tetragonal CaPtAs (I4$_{1}$md, No. 109) was studied in r2SCAN, where its resistivity times mean free path along worst axis equals 52.0 ×10⁻¹⁶ Ω m².
tetragonal SrPdGeN (P4/nmm, No. 129) was studied in r2SCAN, where its resistivity times mean free path along worst axis equals 39.0 ×10⁻¹⁶ Ω m².
tetragonal Sc$_{4}$Ir$_{3}$Ag (P4/mmm, No. 123) was studied in r2SCAN, where its resistivity times mean free path along worst axis equals 22.0 ×10⁻¹⁶ Ω m².
Within r2SCAN, Sc4Ni2InGe4 (C2/m) is found to have a resistivity times mean free path along worst axis of 93.7 ×10⁻¹⁶ Ω m².